Calculated properties

With rev-vdW-DF2, we obtain for AlOCl (No. 59) a unit-cell volume (Z = 2) of 90.00 Å³.
Calculations on LaPt$_2$Ga$_2$ (No. 129) with PET-OMat-S (machine-learned potential) yield a cell volume (10 atoms) of 199.0 Å³.
With DFT-PBEsol, we obtain for Ga$_5$NP$_4$ (No. 82) a cell volume (Z = 2) of 359.6 Å³ and a volume per atom of 17.98 Å³.
With DFT-PBE, we obtain for Fe$_5$NiTe$_6$ (No. 164) a conventional cell volume (12 atoms) of 223.7 Å³.
Calculations on Sr$_2$MnNbO$_6$ (No. 87) with r2SCAN+U yield a cell volume V (Z = 2) of 250.0 Å³.
With DFT-r2SCAN, we obtain for TiNb$_2$O$_7$ (No. 1) a cell volume (60 atoms) of 801.0 Å³.
With DFT-r2SCAN, we obtain for Ra2CuScO4 (P4/mmm) a unit cell volume (8 atoms) of 140.9 Å³.
With HISS, we obtain for SiP (No. 107) a unit cell volume (Z = 2) of 62.48 Å³.
Calculations on RhSb$_3$ (No. 204) with SevenNet-0 (machine-learned potential) yield a unit cell volume of 824.6 Å³, a number of formula units Z of 8 and a volume per atom of 25.77 Å³.
With DFT-r2SCAN, we obtain for TbCo2Ge2 (I4/mmm) a unit cell volume (10 atoms) of 158.1 Å³ and a volume per atom of 15.81 Å³.
With DFT-r2SCAN, we obtain for K$_2$CdPbO$_4$ (No. 10) a volume of the unit cell of 123.2 Å³ and a number of atoms in the cell of 8.
Calculations on Ti$_2$ReRh (No. 221) with DFT-r2SCAN yield a unit-cell volume of 236.8 Å³ and a number of formula units Z of 4.
Calculations on Li$_4$BaPd$_2$ (No. 139) with DFT-r2SCAN yield a unit cell volume of 262.1 Å³ and a number of atoms in the cell of 14.
With r2SCAN+rVV10, we obtain for ThSb2N (I4/mmm) a unit cell volume of 434.4 Å³ and a number of atoms in the cell of 16.
Calculations on InSe (No. 139) with r2SCAN+D3(BJ) yield a unit cell volume of 196.9 Å³, a number of atoms in the cell of 8 and a volume per atom of 24.61 Å³.
Calculations on zinc blende BeS with LAK yield a volume of the unit cell of 117.1 Å³ and a number of atoms in the cell of 8.